Calculated properties

compound  symmetry  theory  result
RbNb3Mo2O14  R-3m  HSE06 hybrid DFT  cell volume (hexagonal axes, 60 atoms) 1010 Å³
Cs3Cd2Cl7  I4/mmm  r2SCAN+rVV10  cell volume (24 atoms) 743.0 Å³
Ti2MoNi  Fm-3m  BEEF-vdW  cell volume (Z = 4) 234.6 Å³
triclinic strontium magnesium cadmium sulfide SrMg8Cd3S12  P1  r2SCANh  cell volume 579.1 Å³; number of atoms in the cell 24
tetragonal TaPd2Pt intermetallic  P4/mmm  MACE-MPA-0 (machine-learned potential)  cell volume (Z = 1) 63.00 Å³
tetragonal aluminum vanadium oxide AlVO4  I41/amd  r2SCAN meta-GGA  cell volume 262.6 Å³; number of atoms in the cell 24; volume per atom 10.94 Å³
tetragonal ThOsBe intermetallic  P4/nmm  r2SCAN+rVV10  cell volume (6 atoms) 109.6 Å³
rhombohedral magnesium zinc selenide MgZnSe2  R-3m  GGA-PBEsol  cell volume (hexagonal axes) 231.6 Å³; number of formula units Z 3
tetragonal strontium mercury silicide SrHg2Si2  I4/mmm  r2SCAN meta-GGA  cell volume (Z = 2) 232.9 Å³
trigonal tin zinc sulfide SnZn5S6  P3m1  MACE-MPA-0+D3(BJ) (machine-learned potential)  cell volume (12 atoms) 252.7 Å³; volume per atom 21.05 Å³
tetragonal calcium aluminum telluride CaAl2Te4  I422  HSE06 hybrid DFT  cell volume (14 atoms) 442.4 Å³
Na2Hg3PbBi4  P4/mmm  r2SCAN meta-GGA  cell volume 288.4 Å³; number of atoms in the cell 10; volume per atom 28.84 Å³